Calculated properties

Within a fit to the RPA's screening (on r2SCAN's bands), Ag3PSe4 (Pmn21, no. 31) is found to have a screening wave vector of 1.24 Å⁻¹.